First-principles data

Formula & Symmetry & Theory & Result \\
\hline
Tl$_{3}$Cd$_{2}$Cl$_{7}$ & I4/mmm, No. 139 & HSE06 & cell volume 718.9 Å³; number of formula units Z 2 \\
Sr$_{2}$ZrTiO$_{6}$ & Fm$\bar{3}$m, No. 225 & PBEsol+U & cell volume 522.3 Å³; number of formula units Z 4; volume per atom 13.06 Å³ \\